Computed values

## InLiCs2F6 [#186]
DFT (r2SCAN) results
total spin moment: 0.00 μB/formula unit